First-principles data

When AlGaNAs in P222_1 (-1% biaxial strain in the (010) plane) is calculated with GGA-PBEsol, the energy relative to the unstrained cell is 1.507 meV/atom and the mean in-plane stress, positive in tension is -1.524 GPa.
We ran r²SCAN on Mg3Ru3Ge2Si in P-62m and found that its states at the Fermi level per eV per atom of its element (Ru 4d) is 0.68, its states at the Fermi level per eV per atom of its element (Ge 4s) is 0.026, its states at the Fermi level per eV per atom of its element (Ge 4p) is 0.49 and its states at the Fermi level per eV per atom of its element (Si 3p) is 0.13.